formula, space group, system, method, remark, energy relative to the ferromagnetic start [meV per Fe atom]
Ba1 Fe1 O5 Sr2, Immm, spins antiparallel between neighbouring (110) planes, r²SCAN, doubtful, -55.87